{"formula": "rhombohedral CuAl₂Cr₃S₈", "sg": "R3m", "xc": "DFT-r2SCAN", "rms displacement along one axis at 298 K (Cu) [Å]": 0.096, "rms displacement along one axis at 298 K (Al) [Å]": 0.081, "rms displacement along one axis at 298 K (Cr) [Å]": 0.073, "rms displacement along one axis at 298 K (S) [Å]": 0.076}